trigonal ScSbTe3 [#156], temperature: 300 / Boltzmann equation in PET-MAD, on a structure that the potential relaxed and DFT didn't / relative weight of the Wigner coherence term in κ_lat at 300 K (BTE with an ML interatomic potential): 3.08 % / relative weight of the four-phonon channel in the scattering of phonons that carry heat, from MLIP-based Boltzmann transport at 300 K: 7.1 % / MFP below which phonons contribute 50% of κ_lat at 300 K (ML potential, BTE): 36.8 nm / a-axis lattice thermal conductivity at 300 K (BTE, machine-learned potential): 3.04 W/(m K) / lattice thermal conductivity along the b axis at 300 K from the Boltzmann transport equation with a machine-learning potential: 3.04 W/(m K) / lattice contribution to the c-axis thermal conductivity at 300 K from Boltzmann transport theory with a machine learning potential (MLP): 0.69 W/(m K)